Simulation summary

## orthorhombic Y₂MnPt₃Al₄ (C222), Al-site Tl (site 2 of 3), site fraction 1/12
HSE06 results
electronic DOS in a window of about ±0.4 eV centered on the Fermi energy: 0.472 states/eV per atom
electron spin polarization in an energy window around EF: -2.67 %
M_tot per cell: 11.24 Bohr magnetons
maximum spin magnetic moment on a single atom: 4.154 Bohr magnetons

## rhombohedral MnTi₃Se₆ (R-3)
r2SCAN results
spontaneous magnetization: 0.17 T
spin polarization of the density of states at the Fermi level: -89 %

## orthorhombic ZnSi₂P₃ (Imm2)
r2SCAN results
product of resistivity and electron mean free path along the least favourable axis: 237 ×10⁻¹⁶ Ω m²

## orthorhombic YPdAl₄ (Cmcm)
r2SCAN results
4d-projected electron count per Y site in the occupied bands: 2.3
occupied Y 4d band center relative to the Fermi level: -2.42 eV
4d-projected electron count per Pd site in the occupied bands: 9.3
occupied Pd 4d band center relative to the Fermi level: -4.61 eV
3p-projected electron count per Al site in the occupied bands: 2.1
occupied Al 3p band center relative to the Fermi level: -3.44 eV

## orthorhombic YSc₄Sb₅ (Immm)
r²SCAN+rVV10 results
interband ε2 at 3 eV: 14
interband ε2 at 5 eV: 8.0

## Ni3In on amorphous HfO2
r2SCAN results
remark: a learned potential made the glass
work function Φ of the detached electrode: 4.207 eV
work of adhesion Wad for rigid separation: 1.079 J/m²

## LiSrInAs2 (C2/m)
r²SCAN+rVV10 results
cell volume per atom: 25.9 Å³/atom

## antiperovskite Lu₃AlC
HSEsol results
wavenumber of the lowest-lying optical phonon at the Brillouin zone centre (negative if imaginary): 87.31 1/cm

## monoclinic YAlBr₆ (C2/c)
PBEsol, at the ground state's structure results
predicted Ce³⁺ 5d level position below the host CBM: 1.08 eV

## cubic Cs₂SiF₆ (Fm-3m)
GW (G0W0@PBE) results
calculated band-gap energy: 11.03 eV

## orthorhombic Sr₃BCNCl₂ (Pnma), T = 600 K
r2SCAN results
median vg (heat carriers, highest-κ direction): 1.7 km s⁻¹
median lifetime of heat-carrying phonons along the direction of highest thermal conductivity: 1.5 ps

## monoclinic PtP₂S₆ (C2), P vacancy
r²SCAN+rVV10 with HSE06 band edges results
number of unpaired electrons (q = 0): 1
number of unpaired electrons (q = -1): 0.00

## Ru2NbSn (I4/mmm)
r2SCAN results
real part of the dielectric function at 633 nm: 28
imaginary dielectric function ε2(633 nm): 23

## orthorhombic LaLu₃O₄F₄ (Imm2)
r2SCAN results
calculated direct gap Eg,dir: 3.072 eV

## cubic MgPt₂ (Fd-3m), at the lattice parameters of MgNi₂
r2SCAN results
electronic DOS in a window of about ±0.2 eV centered on the Fermi energy: 0.527 states/eV per atom

## orthorhombic InAl₂BAs₄ (Amm2)
HSE06 results
calculated direct gap Eg,dir: 0.639 eV
directionally averaged hole effective mass (harmonic mean): 0.192 m₀